Computed values

We ran PET-MAD-S 1.6 (machine-learned potential) on CoNi2Al3 [P-3m1] and found that its unit cell volume (Z = 1) is 69.85 Å³.

When the Ba-Cd-Pb compound Ba$_{2}$CdPb [No. 225] is calculated with r2SCAN, the cell volume V is 619.5 Å³ and the number of atoms in the cell is 16.

We ran PBE on LaCr2Cu4 [I4/mcm] and found that its cell volume (Z = 4) is 471.2 Å³.

When Si$_{3}$C$_{5}$ [No. 215] is calculated with PBE, the cell volume is 74.14 Å³, the number of formula units Z is 1 and the volume per atom is 9.267 Å³.

We ran r2SCAN on the Eu-Hg-Sn compound EuHgSn [No. 186] and found that its unit-cell volume (6 atoms) is 165.9 Å³ and its volume per atom is 27.65 Å³.

We ran PET-OMat-S (machine-learned potential) on the W-Co-Cu compound WCoCu [No. 107] and found that its unit cell volume (Z = 2) is 76.56 Å³.

We ran HSE06+D3 on Na2H6PtO6 [P-3] and found that its volume of the unit cell (Z = 1) is 131.4 Å³.

We ran r2SCAN+rVV10 on BeXeF$_{2}$ [No. 20] and found that its conventional cell volume (Z = 4) is 332.5 Å³.

We ran MACE-MPA-0 (machine-learned potential) on Ru$_{3}$ZnGe$_{2}$ (ruthenium zinc germanide) [No. 123] and found that its conventional cell volume is 82.97 Å³, its number of atoms in the cell is 6 and its volume per atom is 13.83 Å³.

We ran PET-OMAD-S (machine-learned potential) on HfNb$_{3}$N$_{4}$ (hafnium niobium nitride) [No. 166] and found that its unit cell volume (hexagonal axes) is 256.6 Å³, its number of formula units Z is 3 and its volume per atom is 10.69 Å³.

We ran PBEsol on Ca$_{4}$La$_{2}$AlInO$_{2}$ [No. 139] and found that its unit-cell volume is 463.9 Å³ and its number of formula units Z is 2.

When the Rh-Cu compound Rh$_{8}$Cu [No. 139] is calculated with vdW-DF2, the cell volume is 273.7 Å³ and the number of formula units Z is 2.